DFT (PBEsol) gives AlGa2InSe6 (space group R3, #146) a volume of the unit cell (hexagonal axes) of 661.6 Å³ and a number of formula units Z of 3.
r2SCAN meta-GGA predicts that PbIn2Pt2 (space group P6_3/mmc, #194) has a volume of the unit cell (Z = 2) of 221.5 Å³.
B3LYP gives ZnEu2BaO5 (space group Pnma, #62) a volume of the unit cell (36 atoms) of 537.1 Å³ and a volume per atom of 14.92 Å³.
r2SCAN meta-GGA predicts that Nb5Ru10AlB4 (space group P4/m) has a volume of the unit cell (20 atoms) of 260.2 Å³ and a volume per atom of 13.01 Å³.
r²SCAN+rVV10 predicts that Sn3SrO2F10 (space group C2/m, #12) has a volume of the unit cell of 450.6 Å³ and a number of formula units Z of 2.
PBEsol+D3(BJ) gives BiIn4 (space group P-3m1, #164) a volume of the unit cell (Z = 1) of 126.7 Å³.
PET-OMAD-S (machine-learned potential) predicts that TiMoN2 (space group P-3m1) has a volume of the unit cell of 38.45 Å³ and a number of formula units Z of 1.
DFT (PBEsol) gives P4N6O (space group Pnnm) a volume of the unit cell (Z = 2) of 289.6 Å³.
DFT (PBEsol) predicts that CoNiHg2 (space group P4/mmm) has a volume of the unit cell (4 atoms) of 58.89 Å³ and a volume per atom of 14.72 Å³.
SevenNet-l3i5 (machine-learned potential) predicts that CdPbF6 (space group R-3) has a volume of the unit cell (hexagonal axes, 24 atoms) of 307.5 Å³.
EAM (force field) predicts that Pd5Fe (space group R32, #155) has a volume of the unit cell (hexagonal axes) of 257.8 Å³ and a number of formula units Z of 3.
PET-OMat-S+D3(BJ) (machine-learned potential) gives AgPt2S3 (space group P-3m1, #164) a volume of the unit cell (12 atoms) of 214.8 Å³ and a volume per atom of 17.90 Å³.
r2SCAN meta-GGA gives Li2Sb (space group Pmmn) a volume of the unit cell of 117.4 Å³ and a number of formula units Z of 2.
r2SCAN meta-GGA gives GdCo4B4 (space group P42/nmc) a volume of the unit cell of 174.8 Å³ and a number of atoms in the cell of 18.
PET-OMat-S (machine-learned potential) gives GeSiC (space group P3m1, #156) a volume of the unit cell (6 atoms) of 84.89 Å³.
r²SCAN+rVV10 gives Al2Ce3I2 (space group C2/m, #12) a volume of the unit cell (28 atoms) of 880.0 Å³.
r2SCAN meta-GGA gives Al3CuCo (space group P3m1, #156) a volume of the unit cell of 277.8 Å³ and a number of atoms in the cell of 20.
PBEsol+D3(BJ) gives LuTeH (space group P-6m2, #187) a volume of the unit cell (Z = 1) of 50.39 Å³.
Stillinger-Weber (force field) predicts that HgZnS2 (space group Cm) has a volume of the unit cell (16 atoms) of 357.3 Å³ and a volume per atom of 22.33 Å³.
r2SCAN meta-GGA predicts that InY3Mg2 (space group P-3m1, #164) has a volume of the unit cell of 162.1 Å³ and a number of atoms in the cell of 6.
DFT (PBEsol) gives Cu4AgZr (space group F-43m, #216) a volume of the unit cell (24 atoms) of 327.3 Å³ and a volume per atom of 13.64 Å³.
SevenNet-l3i5 (machine-learned potential) predicts that HfGe2SiO8 (space group P2/m, #10) has a volume of the unit cell (12 atoms) of 119.5 Å³.
r2SCAN meta-GGA predicts that InCoFeTa (space group F-43m, #216) has a volume of the unit cell (Z = 4) of 233.9 Å³.
r²SCAN+U predicts that SrNiF6 (space group R-3m) has a volume of the unit cell (hexagonal axes) of 289.7 Å³ and a number of formula units Z of 3.